At the DFT (r2SCAN) level, In2NbVO8 in P2 shows a mean linear thermal expansion coefficient at 300 K of 5.112 10⁻⁶/K, a mean Grüneisen parameter at 300 K of 1.016, a heat capacity at constant pressure at 300 K of 225.6 J/(mol K) and an entropy at 298.15 K of 220.1 J/(mol K).

According to DFT (r2SCAN), monoclinic SrMg2As2 in C2/m, #12 has a mean linear thermal expansion coefficient at 300 K of 12.55 10⁻⁶/K, a mean Grüneisen parameter at 300 K of 1.280, a heat capacity at constant pressure at 300 K of 118.15 J/(mol K) and an entropy at 298.15 K of 160.30 J/(mol K).